Q: What does PET-OMAD-S (machine-learned potential) give for trigonal Al₃P₂Sb (P3m1)?
A: The volume of the conventional unit cell (6 atoms) is 138.1 Å³ and the volume per atom is 23.02 Å³.

Q: What does rev-vdW-DF2 give for NaSnP (P63mc)?
A: The volume of the conventional unit cell (Z = 2) is 157.5 Å³.

Q: What does PBE0 give for Ba2HfS4 (I4/mmm)?
A: The volume of the conventional unit cell (14 atoms) is 382.0 Å³.

Task: estimate the rigid-ion Morse (force field) result for Sc2TiGeO7 (Cm).
Answer: volume of the conventional unit cell 284.1 Å³ and number of formula units Z 2

Task: estimate the PBEsol result for monoclinic Mg₂SeS₃ (Pm) (remark: doubtful: it relaxed to a cell whose proportions differ from the given one's by over 8%).
Answer: volume of the conventional unit cell (6 atoms) 128.1 Å³

Q: What does PBE give for monoclinic ZnNa₂O₂ (P2₁/c)?
A: The volume of the conventional unit cell is 272.7 Å³, the number of atoms in the cell is 20 and the volume per atom is 13.64 Å³.

Task: estimate the PBE+U result for cubic Cr₄ZnCuO₈ (F4̄3m).
Answer: volume of the conventional unit cell (Z = 4) 608.2 Å³

Task: estimate the r2SCAN result for triclinic HgCdZnO₃ (P1).
Answer: volume of the conventional unit cell 179.6 Å³ and number of atoms in the cell 12

Q: What does rev-vdW-DF2 give for monoclinic Pt₂MoSe₃Te₃ (Cm)?
A: The volume of the conventional unit cell (Z = 2) is 424.2 Å³.

Task: estimate the r2SCAN result for BaPtCl4 (P42/mmc).
Answer: volume of the conventional unit cell 385.3 Å³, number of atoms in the cell 12 and volume per atom 32.11 Å³

Q: What does PBE+D3(BJ) give for rhombohedral Mo₂NbTaO₁₁ (R3m)?
A: The volume of the conventional unit cell (hexagonal axes) is 700.7 Å³ and the number of formula units Z is 3.

Q: What does r2SCAN give for monoclinic Ni₇Nb₂ (C2/m)?
A: The volume of the conventional unit cell is 213.8 Å³ and the number of formula units Z is 2.